Calculated properties

trigonal Ni1 O6 Ru1 Te1 (space group P-31c, #163) / r2SCAN+U / quadrupole coupling size (Ru): 36.1 MHz / highest NQR line (Ru): 10.8 MHz / field gradient Vzz (Te): 4.57 ×10²¹ V/m² / field gradient's asymmetry (Te): 0.00 / field gradient Vzz (O): -11.3 ×10²¹ V/m² / field gradient's asymmetry (O): 0.64
Ca2Au2SbAs (space group P3m1) / r2SCAN (remark: metallic, and in good metals electrons carry most of the heat) / bulk over shear modulus: 1.99 / longitudinal sound speed: 3.54 km/s / transverse sound speed: 1.94 km/s / mean sound speed: 2.16 km/s / Debye temperature: 224 K / minimum lattice thermal conductivity: 0.50 W/(m K)
monoclinic Cl8 Cu2 Ga2 Se7 (space group C2/c, #15) / r2SCAN+rVV10 / electron mass within layers: 2.6 m_e / electron density of states mass: 8.1 m_e / effective density of conduction states at 300 K: 5.8e+20 per cm³ / distance to the next conduction band: 0.00 eV / hole mass: 4.8 m_e / hole mass within layers: 4.1 m_e
monoclinic O6 Sr3 Ta1 (space group P21/c, #14) / r2SCAN / magnetisation: 0.076 T / spin polarisation at Fermi level: -99 %